First-principles data

Within HSE, ZrAuAl (Amm2) is found to have a volume of the unit cell of 110.4 Å³, a number of atoms in the cell of 6 and a volume per atom of 18.39 Å³.
Within PET-MAD-S 1.6 (machine-learned potential), HgCd3Te4 (Pmm2) is found to have a volume of the unit cell (8 atoms) of 282.2 Å³ and a volume per atom of 35.27 Å³.